First-principles data

When TiVMnFe [P4mm] is calculated with r²SCAN, the unit-cell volume is 53.32 Å³ and the number of atoms in the cell is 4.

When Mg6HfS8 [Fm-3m] is calculated with HSE, the cell volume (Z = 4) is 1130 Å³.

When Ca2TiS4 [Cmmm] is calculated with r²SCAN, the volume of the conventional unit cell (14 atoms) is 337.0 Å³ and the volume per atom is 24.07 Å³.

We ran SevenNet-0 (machine-learned potential) on TbZnSn2 [P4/nmm] and found that its unit cell volume is 189.5 Å³ and its number of atoms in the cell is 8.

When Ni3ZnC [Pm-3m] is calculated with HISS, the conventional cell volume (Z = 1) is 51.09 Å³ and the volume per atom is 10.22 Å³.

When LiMnF3 [Pnna] is calculated with GGA-PBE, the unit cell volume is 238.8 Å³, the number of formula units Z is 4 and the volume per atom is 11.94 Å³.

We ran GGA-PBEsol on SrTa4C4 [I4/m] and found that its conventional cell volume (Z = 2) is 248.9 Å³.

We ran GFN1-xTB (tight binding) on SiGe7 [P3m1] and found that its volume of the unit cell is 192.2 Å³, its number of formula units Z is 1 and its volume per atom is 24.02 Å³.

When Zr4CN3 [Pmmm] is calculated with HISS, the unit cell volume (Z = 1) is 96.58 Å³.

We ran HSE12 on ScTi3Ag4 [I4mm] and found that its cell volume V is 282.4 Å³ and its number of atoms in the cell is 16.

When AgAl3 [C2/m] is calculated with GGA-PBE, the unit cell volume (Z = 2) is 135.1 Å³.

When CoMoI6 [P1] is calculated with r2SCAN+U+rVV10, the conventional cell volume is 273.8 Å³ and the number of atoms in the cell is 8.